1. LiCuGaAlS₄ (I4̄, no. 82): r²SCAN+rVV10 total spin moment per formula unit 0.00 μB
2. double perovskite Ca₂CoReO₆: r²SCAN+U total spin moment per formula unit 2.0 μB
3. Ag₂PbCuBr₆ (P1, no. 1): r²SCAN+rVV10 total spin moment per formula unit 0.98 μB
4. VZrPtS₆ (P3m1, no. 156): r²SCAN+D3(BJ) (remark: another spin order may be lower) total spin moment per formula unit 1.07 μB
5. P₁₅S₂ (Pc, no. 7): r²SCAN+D4 total spin moment per formula unit 0.00 μB
6. La₂MnVO₆ (R3̄, no. 148): r²SCAN+rVV10 total spin moment per formula unit 6.0 μB
7. BiPdO₂I (Cmcm, no. 63): r²SCAN+rVV10 total spin moment per formula unit 0.00 μB
8. wolframite-type MnReO₄: r²SCAN+rVV10 (remark: the magnetic order is undecided) total spin moment per formula unit 4.00 μB
9. Tl₇Ca₂Cd₁₂Te₉F₁₇ (P4̄m2, no. 115): r²SCAN total spin moment per formula unit 0.00 μB
10. Co₃PtTe₄ (P2/m, no. 10): PBE (remark: another spin order may be lower) total spin moment per formula unit 1.10 μB
11. InAsO4·H2O (P-1): r²SCAN+rVV10 total spin moment per formula unit 0.00 μB
12. TiCrMnAl (F-43m): r²SCAN total spin moment per formula unit 2.49 μB
13. Rb₂SnP₂ (Ibam, no. 72): r²SCAN+rVV10 total spin moment per formula unit 0.00 μB
14. AcGaRuO₆ (P3̄1c, no. 163): r²SCAN total spin moment per formula unit 0.00 μB
15. CoFe (R3̄m, no. 166): PBEsol total spin moment per formula unit 4.01 μB
16. TiNb4Te2S6 (P63/mmc): PBEsol (remark: the magnetic order is undecided) total spin moment per formula unit 0.09 μB